orthorhombic Cu2HgSnTe2Se2 in No. 42 was studied in r2SCAN+rVV10, where its cell volume V (Z = 4) equals 863.0 Å³.
Within OFR2, tetragonal NaHg2AlS4 in No. 121 is found to have a cell volume V of 382.6 Å³ and a number of atoms in the cell of 16.
Within DFT (r2SCAN), Ge5Sb3 in Pm-3m is found to have a cell volume V (8 atoms) of 183.7 Å³ and a volume per atom of 22.96 Å³.
Within r2SCAN+rVV10, orthorhombic In7AsP6 in No. 36 is found to have a cell volume V (Z = 4) of 1448 Å³.
trigonal RbLaCd3Se5 in No. 156 was studied in r2SCAN+rVV10, where its cell volume V equals 304.7 Å³ and its number of formula units Z equals 1.
Within DFT (r2SCAN), tetragonal ZrGaSn2 in No. 139 is found to have a cell volume V (8 atoms) of 172.7 Å³.
Within r2SCANh, tetragonal Mg28Cd2ZnGeO32 in No. 139 is found to have a cell volume V (Z = 2) of 1238 Å³.
Within PBE+U, hexagonal Cd4CrAlO7 in No. 194 is found to have a cell volume V of 361.9 Å³, a number of formula units Z of 2 and a volume per atom of 13.92 Å³.
Sr2PbNbO6 in P4mm was studied in DFT (r2SCAN), where its cell volume V (Z = 1) equals 153.0 Å³ and its volume per atom equals 15.30 Å³.
tetragonal Sr2SnTiO6 in No. 87 was studied in DFT-PBEsol, where its cell volume V equals 250.5 Å³, its number of formula units Z equals 2 and its volume per atom equals 12.52 Å³.
Within DFT (r2SCAN), tetragonal Ti4CuNi in No. 123 is found to have a cell volume V (Z = 1) of 89.01 Å³.
orthorhombic NaSi2N3 in No. 36 was studied in r2SCAN+rVV10, where its cell volume V (Z = 4) equals 251.5 Å³ and its volume per atom equals 10.48 Å³.